First-principles data

Within the relaxation of a second structure type (r2SCAN), AuSb (Fm-3m) is found to have a calculated E_g^KS(zinc-blende phase) − E_g^KS(initial phase) of 0.00 eV and a volumetric change ΔV/V on adopting the sphalerite (B3) structure of 25.4 %.